r²SCAN run on stannite CZGSe (I4̄2m) (remark: doubtful) finished: Tr(κ_L)/3 at 300 K = 6.849 W/(m K), lattice thermal conductivity perpendicular to the c axis at 300 K = 7.104 W/(m K), c-axis lattice thermal conductivity at 300 K = 6.337 W/(m K), κ_l,avg (300 K, no isotope scattering) = 6.944 W/(m K) [experiment: Cu2ZnGeSe4 (phase not stated): thermal conductivity 3.21 W/(m K) (300 K)]